Simulation summary

C11H9F3N4O7S (P-1) was studied in r2SCAN+rVV10, where its convex hull distance ΔE_hull equals 438 meV atom⁻¹, its cohesive energy per atom equals 4.72 eV per atom and its density ρ equals 1.85 g/cc.

AgCuF4 (I4/mcm) was studied in r²SCAN, where its convex hull distance ΔE_hull equals 48 meV atom⁻¹, its cohesive energy per atom equals 3.25 eV per atom and its density ρ equals 5.40 g/cc.

Within r²SCAN, erbium niobate (C2/c, #15) (remark: 4f levels left out) is found to have a convex hull distance ΔE_hull of 0.0 meV atom⁻¹ and a density ρ of 7.48 g/cc.

Within r2SCAN+rVV10, YNaK2Cl6 (P21/c, #14) is found to have a convex hull distance ΔE_hull of 12 meV atom⁻¹, a cohesive energy per atom of 3.99 eV per atom and a density ρ of 2.44 g/cc.